{"formula": "VMn2Co5", "sg": "I4/mmm", "xc": "r2SCAN + SOC", "orbital moments (spins along a, V) [μB]": -0.012}
{"formula": "SrCaAu2Zn", "sg": "Imm2, #44", "xc": "HSE06", "lowest optical phonon at the zone centre (negative if imaginary) [cm⁻¹]": 53.11}
{"formula": "CaGeSiO5", "sg": "C2/c, #15", "case": "(110) surface, O termination above Ca, from the bulk band edges", "xc": "HSE06", "surface ionization energy [eV]": 8.82}
{"formula": "Li2CoGeO4", "sg": "Pc, #7", "xc": "r2SCAN+U", "mean Bader charge (Li) [e]": 0.90, "mean Bader charge (Co) [e]": 1.33, "mean Bader charge (Ge) [e]": 2.42, "mean Bader charge (O) [e]": -1.39}